DFT-r2SCAN predicts that the Co-Au-Zn compound CoAu₂Zn₈ in #71 has a V_zz(Co) of -3.83 ×10²¹ V/m², a magnitude of e²qQ/h at the Co site of 38.9 MHz and a frequency of the uppermost Co NQR line of 7.85 MHz.

r²SCAN+rVV10 gives C₇H₄N₄S in #14 an E above hull of 322 meV per atom, an E_coh per atom of 5.17 eV atom⁻¹ and a ρ of 1.62 g/cm³.